1. ZrTi2Fe4As4 in Pm, monoclinic: r2SCAN maximum sphere-projected spin moment 2.62 μ_B
2. Cs2NbF6 in P-3m1, trigonal: r2SCAN maximum sphere-projected spin moment 0.49 μ_B
3. La2TiVO6 in P21/c, monoclinic: r2SCAN+U maximum sphere-projected spin moment 2.04 μ_B, average spin splitting in the highest 1 eV of occupied states 0.009 eV, average spin splitting in the lowest 1 eV of unoccupied states 0.014 eV, energy of the lowest competing magnetic order relative to the lowest altermagnetic order 2.7 meV per magnetic atom
4. Ba2ReO5 in Pnma: r2SCAN maximum sphere-projected spin moment 0.32 μ_B, energy of the lowest competing magnetic order relative to the lowest altermagnetic order -8.9 meV per magnetic atom
5. Sr4MgRu3O12 in Im-3m, cubic: r2SCAN maximum sphere-projected spin moment 1.35 μ_B
6. Sc6Fe2Ru in Immm, orthorhombic: r2SCAN maximum sphere-projected spin moment 2.36 μ_B
7. V3Ru2Pt3 in Immm, orthorhombic: r2SCAN maximum sphere-projected spin moment 1.69 μ_B
8. Ba3CoN3 in P63/m, hexagonal: r2SCAN maximum sphere-projected spin moment 1.99 μ_B
9. MnRh5B2 in Immm, orthorhombic: r2SCAN maximum sphere-projected spin moment 4.06 μ_B
10. Mn2(SO4)(OH)2 in C2/c: r2SCAN+U maximum sphere-projected spin moment 4.21 μ_B, energy of the lowest competing magnetic order relative to the lowest altermagnetic order -1.1 meV per magnetic atom
11. HgMn(SeO4)2 in C2/m, monoclinic: r2SCAN+U maximum sphere-projected spin moment 4.19 μ_B